Compound, Space group, Functional, Result
RuRhPt2, P4/mmm, PET-OMAD-S (machine-learned potential), B0 291 GPa
CdNi4O8, R-3m, hybrid DFT (HSE06), calculated minimum direct band gap 1.39 eV